Simulation summary

formula  space group  theory  remark  result
ZnCd3Te4  P-43m  Stillinger-Weber (force field)  -  volume of the conventional unit cell 260.2 Å³; number of formula units Z 1; volume per atom 32.52 Å³
GaCr2VB4  Pmmm  DFT-r2SCAN  -  volume of the conventional unit cell 69.96 Å³; number of formula units Z 1
MnSrTeO6  P312  SevenNet-l3i5 (machine-learned potential)  -  volume of the conventional unit cell 125.7 Å³; number of formula units Z 1
InFeO3  R3m  r²SCAN+U+rVV10  -  volume of the conventional unit cell (hexagonal axes, Z = 3) 176.1 Å³
Al7InN5AsP2  Pm  PET-OMAD-S (machine-learned potential)  -  volume of the conventional unit cell (Z = 1) 230.8 Å³
Zn6SiGe2O12  P1  r²SCAN+D3(BJ)  -  volume of the conventional unit cell (Z = 2) 540.7 Å³; volume per atom 12.87 Å³
KTiON  I212121  DFT-r2SCAN  -  volume of the conventional unit cell 266.2 Å³; number of atoms in the cell 16
Sr4SSe3  P4/mmm  BLYP  -  volume of the conventional unit cell (8 atoms) 255.6 Å³; volume per atom 31.95 Å³
SnGeO2  P2_1/m  rev-vdW-DF2  -  volume of the conventional unit cell 146.7 Å³; number of formula units Z 2
wolframite-type TaInO4  -  r²SCAN+SOC  -  volume of the conventional unit cell 145.0 Å³; number of atoms in the cell 12
AlS  R-3m  vdW-DF2  -  volume of the conventional unit cell (hexagonal axes, 12 atoms) 286.4 Å³
ordered Na0.5Li0.5O4Cl  Amm2  RPBE+D3  -  volume of the conventional unit cell (24 atoms) 320.6 Å³; volume per atom 13.36 Å³
K3Sc2RhO6  C2/m  DFT-r2SCAN  -  volume of the conventional unit cell (24 atoms) 317.0 Å³
Cd5HgS4Te2  P3m1  DFT-HSE06  -  volume of the conventional unit cell (Z = 1) 343.6 Å³; volume per atom 28.63 Å³
YSc2CuAl3Ge2  Amm2  DFT-r2SCAN  -  volume of the conventional unit cell (Z = 2) 323.8 Å³
CeGa3B4O12  R32  r²SCAN+U  -  volume of the conventional unit cell (hexagonal axes) 591.0 Å³; number of formula units Z 3; volume per atom 9.850 Å³
BaCaZn2Ga2  P-3m1  DFT-HSE06  -  volume of the conventional unit cell (6 atoms) 149.3 Å³; volume per atom 24.88 Å³
AlScYN3  Imm2  SevenNet-l3i5 (machine-learned potential)  -  volume of the conventional unit cell 141.7 Å³; number of atoms in the cell 12; volume per atom 11.81 Å³
K2PdO2  Immm  DFT-r2SCAN  -  volume of the conventional unit cell 160.7 Å³; number of formula units Z 2
BiHg3I3  Pm  DFT-PBEsol  -  volume of the conventional unit cell (Z = 1) 272.3 Å³
Ga5P3As2  R3m  PET-OMat-S (machine-learned potential)  -  volume of the conventional unit cell (hexagonal axes) 660.1 Å³; number of formula units Z 3
Bi4O7  P-1  SevenNet-l3i5 (machine-learned potential)  -  volume of the conventional unit cell 352.3 Å³; number of formula units Z 2
CuHfGe  I4/mmm  DFT-r2SCAN  -  volume of the conventional unit cell 190.8 Å³; number of atoms in the cell 12
RhBa4O2  Cmcm  r²SCAN+rVV10  -  volume of the conventional unit cell (Z = 4) 721.3 Å³
CdTbRbBr6  P-31c  r²SCAN+rVV10  -  volume of the conventional unit cell 653.6 Å³; number of atoms in the cell 18; volume per atom 36.31 Å³
Ga2Se5  C2/m  MACE-MPA-0+D3(BJ) (machine-learned potential)  -  volume of the conventional unit cell (14 atoms) 352.9 Å³; volume per atom 25.21 Å³
AlMn2B4  Immm  DFT-r2SCAN  -  volume of the conventional unit cell (14 atoms) 117.5 Å³
NiO  Fm-3m  r²SCAN+rVV10  doubtful  volume of the conventional unit cell 72.89 Å³; number of atoms in the cell 8; volume per atom 9.112 Å³
NbP  P6_3/mmc  PET-MAD-S 1.6 (machine-learned potential)  -  volume of the conventional unit cell (4 atoms) 63.75 Å³
Zn4SiN4  I-4  DFT-r2SCAN  -  volume of the conventional unit cell 236.2 Å³; number of atoms in the cell 18
ordered Hf0.5Ti0.5C  P4/mmm  DFT-r2SCAN  -  volume of the conventional unit cell 45.59 Å³; number of atoms in the cell 4; volume per atom 11.40 Å³
WSr3Te5  P-1  DFT-r2SCAN  -  volume of the conventional unit cell 1250 Å³; number of formula units Z 4